{"formula": "Ag2SnSiTe4", "sg": "Fmm2", "case": "n-type carriers", "xc": "r²SCAN with spin–orbit coupling", "remark": "The undoped crystal's own electrons and holes change the coefficient by 10 μV/K or more up to 10¹⁸ per cm³ at 600 K and up to 10¹⁹ at 900 K, and the second set's often at heavier doping and lower temperature too. Those values hang on the gap, and on giving electrons and holes the same relaxation time. r2SCAN usually makes a gap too narrow. HSE06 gives these bands a gap of 0.70 eV", "peak thermoelectric power factor per relaxation time at 300 K for a thermopower magnitude of 100 μV/K or more [×10¹⁰ W/(m K² s)]": 2.0}
{"formula": "BaNiN3", "sg": "C2/m", "case": "electrons", "xc": "r²SCAN with spin–orbit coupling", "remark": "The undoped crystal's own electrons and holes change the coefficient by 10 μV/K or more up to 10¹⁹ per cm³ at 600 K and up to 10²⁰ at 900 K, and the second set's often at heavier doping and lower temperature too. Those values hang on the gap, and on giving electrons and holes the same relaxation time. r2SCAN usually makes a gap too narrow. HSE06 gives these bands a gap of 1.66 eV; The electrons are so heavy that they may hop rather than move in bands, which the calculation assumes", "peak τ-scaled power factor σS²/τ at 300 K [×10¹⁰ W/(m K² s)]": 7.9, "peak τ-scaled power factor σS²/τ at 600 K [×10¹⁰ W/(m K² s)]": 9.0, "peak τ-scaled power factor σS²/τ at 900 K [×10¹⁰ W/(m K² s)]": 8.1}
{"formula": "Sc2Ir5SiB2", "sg": "P4/mbm", "case": "n-type carriers", "xc": "HSE06 with spin–orbit coupling", "peak τ-scaled power factor σS²/τ at 300 K [×10¹⁰ W/(m K² s)]": 5.0, "peak τ-scaled power factor σS²/τ at 600 K [×10¹⁰ W/(m K² s)]": 20, "peak τ-scaled power factor σS²/τ at 900 K [×10¹⁰ W/(m K² s)]": 42}
{"formula": "YSeS", "sg": "Immm", "case": "hole-type charge carriers", "xc": "r²SCAN with spin–orbit coupling", "remark": "The undoped crystal's own electrons and holes change the coefficient by 10 μV/K or more up to 10¹⁸ per cm³ at 600 K and up to 10²⁰ at 900 K, and the second set's often at heavier doping and lower temperature too. Those values, of which some even have their sign reversed, hang on the gap, and on giving electrons and holes the same relaxation time. r2SCAN usually makes a gap too narrow. HSE06 gives these bands a gap of 1.24 eV", "peak τ-scaled power factor σS²/τ at 300 K [×10¹⁰ W/(m K² s)]": 12, "peak τ-scaled power factor σS²/τ at 600 K [×10¹⁰ W/(m K² s)]": 29, "peak τ-scaled power factor σS²/τ at 900 K [×10¹⁰ W/(m K² s)]": 42}
{"formula": "YAlTeO6", "sg": "P-31c", "case": "electrons", "xc": "HSE06 with spin–orbit coupling", "peak τ-scaled power factor σS²/τ at 300 K [×10¹⁰ W/(m K² s)]": 8.4, "peak τ-scaled power factor σS²/τ at 600 K [×10¹⁰ W/(m K² s)]": 19, "peak τ-scaled power factor σS²/τ at 900 K [×10¹⁰ W/(m K² s)]": 28}
{"formula": "chalcopyrite MgSiAs2", "sg": "I-42d", "case": "hole-type charge carriers", "xc": "HSE06 with spin–orbit coupling", "peak thermoelectric power factor per relaxation time at 300 K for a thermopower magnitude of 100 μV/K or more [×10¹⁰ W/(m K² s)]": 7.4}
{"formula": "thallium silver sulfide TlAgS", "sg": "Pnma", "case": "n-type carriers", "xc": "r²SCAN with spin–orbit coupling", "remark": "The undoped crystal's own electrons and holes change the coefficient by 10 μV/K or more up to 10¹⁸ per cm³ at 600 K and up to 10¹⁹ at 900 K, and the second set's often at heavier doping and lower temperature too. Those values hang on the gap, and on giving electrons and holes the same relaxation time. r2SCAN usually makes a gap too narrow. HSE06 gives these bands a gap of 0.98 eV", "peak thermoelectric power factor per relaxation time at 300 K for a thermopower magnitude of 100 μV/K or more [×10¹⁰ W/(m K² s)]": 3.7, "peak thermoelectric power factor per relaxation time at 600 K for a thermopower magnitude of 100 μV/K or more [×10¹⁰ W/(m K² s)]": 9.0, "peak thermoelectric power factor per relaxation time at 900 K for a thermopower magnitude of 100 μV/K or more [×10¹⁰ W/(m K² s)]": 41}
{"formula": "BiAuSeS", "sg": "R3m", "case": "holes", "xc": "HSE06 with spin–orbit coupling", "peak τ-scaled power factor σS²/τ at 300 K [×10¹⁰ W/(m K² s)]": 35, "peak τ-scaled power factor σS²/τ at 600 K [×10¹⁰ W/(m K² s)]": 78, "peak τ-scaled power factor σS²/τ at 900 K [×10¹⁰ W/(m K² s)]": 110}